DFT-r2SCAN run on perovskite YGaO3 finished: slope of the CB edge energy vs. temperature at T = 300 K in a fixed cell = -0.30 meV/K, CBM ZPR (fixed lattice) = -193 meV, phonon-induced CBM shift at T = 300 K in a fixed cell = -238 meV
DFT-r2SCAN run on BiMg2InO6 (R3, rhombohedral) finished: slope of the CB edge energy vs. temperature at T = 300 K in a fixed cell = -0.20 meV/K, CBM ZPR (fixed lattice) = -115 meV, phonon-induced CBM shift at T = 300 K in a fixed cell = -144 meV
DFT-r2SCAN run on W2SeS3 (Pm, monoclinic) finished: slope of the CB edge energy vs. temperature at T = 300 K in a fixed cell = -0.18 meV/K, CBM ZPR (fixed lattice) = -29 meV, phonon-induced CBM shift at T = 300 K in a fixed cell = -64 meV
DFT-r2SCAN run on half-Heusler LiCdAs (F-43m) finished: VBM shift per unit temperature at 300 K excluding lattice expansion = 0.00 meV/K, zero-point shift ΔE_VBM without lattice expansion = 9 meV, VBM renormalization at 300 K without thermal expansion = 9 meV